## C12H6O2S2 in P21/c
r2SCAN with spin–orbit coupling results
valence-band spin splitting Δv: 0.00 meV
valence-band spin-splitting strength αv: 0.00 eV Å
energy separation of the spin-split conduction bands: 0.00 meV
conduction-band spin-splitting coefficient α: 0.00 eV Å

## C16H14BaO8 in C2/c
r2SCAN with spin–orbit coupling results
valence-band spin splitting Δv: 0.00 meV
valence-band spin-splitting strength αv: 0.00 eV Å
energy separation of the spin-split conduction bands: 0.00 meV
conduction-band spin-splitting coefficient α: 0.00 eV Å

## monoclinic RbLiBaCl₄ in P2₁/m
r2SCAN with spin–orbit coupling results
valence-band spin splitting Δv: 0.00 meV
valence-band spin-splitting strength αv: 0.00 eV Å
energy separation of the spin-split conduction bands: 0.00 meV
conduction-band spin-splitting coefficient α: 0.00 eV Å

## KBi3O4I2 in Amm2
r2SCAN with spin–orbit coupling results
valence-band spin splitting Δv: 5 meV
valence-band spin-splitting strength αv: 0.07 eV Å
energy separation of the spin-split conduction bands: 330 meV
conduction-band spin-splitting coefficient α: 1.9 eV Å

## orthorhombic scandium vanadate (ScVO₄) in Cmcm
r2SCAN with spin–orbit coupling results
valence-band spin splitting Δv: 0.00 meV
valence-band spin-splitting strength αv: 0.00 eV Å
energy separation of the spin-split conduction bands: 0.00 meV
conduction-band spin-splitting coefficient α: 0.00 eV Å

## Ca(NH2SO3)2·4H2O in C2/c
r2SCAN with spin–orbit coupling results
valence-band spin splitting Δv: 0.00 meV
valence-band spin-splitting strength αv: 0.00 eV Å
energy separation of the spin-split conduction bands: 0.00 meV
conduction-band spin-splitting coefficient α: 0.00 eV Å

## triclinic tellurium dibromide (TeBr₂) in P1
r2SCAN with spin–orbit coupling results
valence-band spin splitting Δv: 76 meV
energy separation of the spin-split conduction bands: 240 meV
conduction-band spin-splitting coefficient α: 1.4 eV Å

## orthorhombic Ba₄GaON₃ in Pbca
r2SCAN with spin–orbit coupling results
valence-band spin splitting Δv: 0.00 meV
valence-band spin-splitting strength αv: 0.00 eV Å
energy separation of the spin-split conduction bands: 0.00 meV
conduction-band spin-splitting coefficient α: 0.00 eV Å